Calculated properties

Ag$_{2}$CuInF$_{6}$ (space group P2$_{1}$/c) was studied in r2SCAN meta-GGA, where its plasma energy ħω_p equals 1.46 eV, its Fermi velocity v$_{F}$ (rms) equals 1.87 ×10⁵ m/s, its interconnect figure of merit ρλ equals 86.3 ×10⁻¹⁶ Ω m², its minimum plasma frequency equals 1.41 eV, its maximum Drude plasma frequency equals 1.49 eV and its ρ$_{0λ}$ along the best axis equals 71.1 ×10⁻¹⁶ Ω m². Within r2SCAN meta-GGA, PdCu$_{7}$ (space group Fm$\bar{3}$m) is found to have a plasma energy ħω_p of 6.80 eV, a Fermi velocity v$_{F}$ (rms) of 9.10 ×10⁵ m/s and an interconnect figure of merit ρλ of 10.4 ×10⁻¹⁶ Ω m². Zr$_{2}$TiNb (space group Fm$\bar{3}$m) was studied in r2SCAN meta-GGA, where its plasma energy ħω_p equals 5.13 eV, its Fermi velocity v$_{F}$ (rms) equals 4.59 ×10⁵ m/s, its interconnect figure of merit ρλ equals 8.86 ×10⁻¹⁶ Ω m² and its transport spin polarization P$_{t}$ equals 1 %. Within r2SCAN meta-GGA, TaNbAl$_{6}$ (space group P4/mmm) is found to have a plasma energy ħω_p of 1.71 eV, a Fermi velocity v$_{F}$ (rms) of 3.28 ×10⁵ m/s, an interconnect figure of merit ρλ of 69.1 ×10⁻¹⁶ Ω m², a minimum plasma frequency of 1.64 eV, a maximum Drude plasma frequency of 1.83 eV and a ρ$_{0λ}$ along the best axis of 57.1 ×10⁻¹⁶ Ω m². Within r2SCAN meta-GGA, TaPd4Cu (space group C2/m) is found to have a plasma energy ħω_p of 4.06 eV, a Fermi velocity v$_{F}$ (rms) of 4.74 ×10⁵ m/s, an interconnect figure of merit ρλ of 14.9 ×10⁻¹⁶ Ω m², a minimum plasma frequency of 3.91 eV, a maximum Drude plasma frequency of 4.28 eV and a ρ$_{0λ}$ along the best axis of 12.9 ×10⁻¹⁶ Ω m². MgMn$_{2}$B$_{6}$ (space group Immm) was studied in r2SCAN meta-GGA, where its plasma energy ħω_p equals 2.72 eV, its Fermi velocity v$_{F}$ (rms) equals 2.90 ×10⁵ m/s, its interconnect figure of merit ρλ equals 21.3 ×10⁻¹⁶ Ω m², its minimum plasma frequency equals 2.49 eV, its maximum Drude plasma frequency equals 3.02 eV and its ρ$_{0λ}$ along the best axis equals 16.6 ×10⁻¹⁶ Ω m². Within r2SCAN meta-GGA, Mg$_{3}$PdPt$_{2}$ (space group Cmmm) is found to have a plasma energy ħω_p of 6.40 eV, a Fermi velocity v$_{F}$ (rms) of 11.1 ×10⁵ m/s, an interconnect figure of merit ρλ of 13.7 ×10⁻¹⁶ Ω m², a minimum plasma frequency of 5.85 eV, a maximum Drude plasma frequency of 7.38 eV and a ρ$_{0λ}$ along the best axis of 10.3 ×10⁻¹⁶ Ω m². LiEuSb (space group Pnma) was studied in r2SCAN+rVV10, where its plasma energy ħω_p equals 0.88 eV, its Fermi velocity v$_{F}$ (rms) equals 2.45 ×10⁵ m/s, its interconnect figure of merit ρλ equals 166 ×10⁻¹⁶ Ω m², its minimum plasma frequency equals 0.79 eV, its maximum Drude plasma frequency equals 0.94 eV and its ρ$_{0λ}$ along the best axis equals 153 ×10⁻¹⁶ Ω m². YNi$_{2}$P$_{2}$ (space group I4/mmm) was studied in r2SCAN meta-GGA, where its plasma energy ħω_p equals 4.18 eV, its Fermi velocity v$_{F}$ (rms) equals 5.45 ×10⁵ m/s, its interconnect figure of merit ρλ equals 15.9 ×10⁻¹⁶ Ω m², its minimum plasma frequency equals 3.99 eV, its maximum Drude plasma frequency equals 4.52 eV and its ρ$_{0λ}$ along the best axis equals 13.3 ×10⁻¹⁶ Ω m². Within r2SCAN+rVV10, Ta2Te3 (space group P21/m) is found to have a plasma energy ħω_p of 1.78 eV, a Fermi velocity v$_{F}$ (rms) of 3.24 ×10⁵ m/s, an interconnect figure of merit ρλ of 53.6 ×10⁻¹⁶ Ω m², a minimum plasma frequency of 1.23 eV, a maximum Drude plasma frequency of 2.52 eV and a ρ$_{0λ}$ along the best axis of 29.4 ×10⁻¹⁶ Ω m². ZrSn (space group Pnma) was studied in r2SCAN meta-GGA, where its plasma energy ħω_p equals 2.05 eV, its Fermi velocity v$_{F}$ (rms) equals 4.37 ×10⁵ m/s, its interconnect figure of merit ρλ equals 53.2 ×10⁻¹⁶ Ω m², its minimum plasma frequency equals 1.97 eV, its maximum Drude plasma frequency equals 2.09 eV and its ρ$_{0λ}$ along the best axis equals 50.2 ×10⁻¹⁶ Ω m². Within r2SCAN meta-GGA, LaRuZnGa$_{2}$ (space group P4/mmm) is found to have a plasma energy ħω_p of 3.37 eV, a Fermi velocity v$_{F}$ (rms) of 4.10 ×10⁵ m/s, an interconnect figure of merit ρλ of 19.5 ×10⁻¹⁶ Ω m², a minimum plasma frequency of 3.20 eV, a maximum Drude plasma frequency of 3.45 eV and a ρ$_{0λ}$ along the best axis of 18.9 ×10⁻¹⁶ Ω m². Within r2SCAN meta-GGA, Nb6VRu5 (space group Cmmm) is found to have a plasma energy ħω_p of 3.42 eV, a Fermi velocity v$_{F}$ (rms) of 2.89 ×10⁵ m/s, an interconnect figure of merit ρλ of 13.9 ×10⁻¹⁶ Ω m², a minimum plasma frequency of 2.76 eV, a maximum Drude plasma frequency of 3.91 eV and a ρ$_{0λ}$ along the best axis of 10.9 ×10⁻¹⁶ Ω m². Within r2SCAN meta-GGA, Sr$_{6}$Pd$_{2}$Pt (space group Pnnm) is found to have a plasma energy ħω_p of 1.70 eV, a Fermi velocity v$_{F}$ (rms) of 3.38 ×10⁵ m/s, an interconnect figure of merit ρλ of 62.4 ×10⁻¹⁶ Ω m², a minimum plasma frequency of 1.44 eV, a maximum Drude plasma frequency of 1.84 eV and a ρ$_{0λ}$ along the best axis of 53.0 ×10⁻¹⁶ Ω m². LuAgSn (space group P$\bar{6}$2m) was studied in r2SCAN meta-GGA, where its plasma energy ħω_p equals 1.85 eV, its Fermi velocity v$_{F}$ (rms) equals 4.83 ×10⁵ m/s, its interconnect figure of merit ρλ equals 71.4 ×10⁻¹⁶ Ω m², its minimum plasma frequency equals 1.53 eV, its maximum Drude plasma frequency equals 2.36 eV and its ρ$_{0λ}$ along the best axis equals 46.5 ×10⁻¹⁶ Ω m². YFeRuB$_{2}$ (space group I$\bar{4}$m2) was studied in r2SCAN meta-GGA, where its plasma energy ħω_p equals 4.11 eV, its Fermi velocity v$_{F}$ (rms) equals 4.15 ×10⁵ m/s, its interconnect figure of merit ρλ equals 14.1 ×10⁻¹⁶ Ω m², its minimum plasma frequency equals 4.01 eV, its maximum Drude plasma frequency equals 4.16 eV and its ρ$_{0λ}$ along the best axis equals 13.0 ×10⁻¹⁶ Ω m². Within r2SCAN meta-GGA, VW$_{2}$Mn$_{5}$B$_{2}$ (space group P4/mbm) is found to have a plasma energy ħω_p of 2.51 eV, a Fermi velocity v$_{F}$ (rms) of 2.35 ×10⁵ m/s, an interconnect figure of merit ρλ of 21.3 ×10⁻¹⁶ Ω m², a minimum plasma frequency of 1.80 eV, a maximum Drude plasma frequency of 3.51 eV and a ρ$_{0λ}$ along the best axis of 12.7 ×10⁻¹⁶ Ω m². Pd5Bi4 (space group I4/m) was studied in r2SCAN meta-GGA, where its plasma energy ħω_p equals 3.73 eV, its Fermi velocity v$_{F}$ (rms) equals 4.85 ×10⁵ m/s, its interconnect figure of merit ρλ equals 19.3 ×10⁻¹⁶ Ω m², its minimum plasma frequency equals 3.50 eV, its maximum Drude plasma frequency equals 4.14 eV and its ρ$_{0λ}$ along the best axis equals 16.4 ×10⁻¹⁶ Ω m². Y$_{4}$ZrAl$_{5}$ (space group P4/mmm) was studied in r2SCAN meta-GGA, where its plasma energy ħω_p equals 3.06 eV, its Fermi velocity v$_{F}$ (rms) equals 4.72 ×10⁵ m/s, its interconnect figure of merit ρλ equals 27.3 ×10⁻¹⁶ Ω m², its minimum plasma frequency equals 2.35 eV, its maximum Drude plasma frequency equals 3.36 eV and its ρ$_{0λ}$ along the best axis equals 22.8 ×10⁻¹⁶ Ω m². Within r2SCAN meta-GGA, CrCoRh (space group Cmcm) is found to have a plasma energy ħω_p of 2.41 eV, a Fermi velocity v$_{F}$ (rms) of 1.81 ×10⁵ m/s, an interconnect figure of merit ρλ of 17.0 ×10⁻¹⁶ Ω m², a minimum plasma frequency of 2.12 eV, a maximum Drude plasma frequency of 2.72 eV and a ρ$_{0λ}$ along the best axis of 13.3 ×10⁻¹⁶ Ω m². Within r2SCAN meta-GGA, AmAu₄ (space group I4/mmm) is found to have a plasma energy ħω_p of 3.90 eV, a Fermi velocity v$_{F}$ (rms) of 5.10 ×10⁵ m/s, an interconnect figure of merit ρλ of 17.5 ×10⁻¹⁶ Ω m², a minimum plasma frequency of 3.63 eV, a maximum Drude plasma frequency of 4.03 eV and a ρ$_{0λ}$ along the best axis of 16.4 ×10⁻¹⁶ Ω m². Within r2SCAN meta-GGA, Fe3Al2Si (space group P-3m1) is found to have a plasma energy ħω_p of 3.61 eV, a Fermi velocity v$_{F}$ (rms) of 3.61 ×10⁵ m/s, an interconnect figure of merit ρλ of 15.3 ×10⁻¹⁶ Ω m², a minimum plasma frequency of 3.53 eV, a maximum Drude plasma frequency of 3.77 eV and a ρ$_{0λ}$ along the best axis of 14.1 ×10⁻¹⁶ Ω m². Within r2SCAN meta-GGA, Ca3Ga2 (space group C2/c) is found to have a plasma energy ħω_p of 2.69 eV, a Fermi velocity v$_{F}$ (rms) of 3.58 ×10⁵ m/s, an interconnect figure of merit ρλ of 26.6 ×10⁻¹⁶ Ω m², a minimum plasma frequency of 2.48 eV, a maximum Drude plasma frequency of 2.94 eV and a ρ$_{0λ}$ along the best axis of 24.4 ×10⁻¹⁶ Ω m². Ti$_{2}$VGa (space group P4/mmm) was studied in r2SCAN meta-GGA, where its plasma energy ħω_p equals 2.79 eV, its Fermi velocity v$_{F}$ (rms) equals 2.03 ×10⁵ m/s, its interconnect figure of merit ρλ equals 14.3 ×10⁻¹⁶ Ω m², its minimum plasma frequency equals 2.56 eV, its maximum Drude plasma frequency equals 2.89 eV and its ρ$_{0λ}$ along the best axis equals 13.9 ×10⁻¹⁶ Ω m².